[HSE06] orthorhombic ZrSn2O6 in Pbcn, no. 60: calculated minimum direct energy gap = 4.33 eV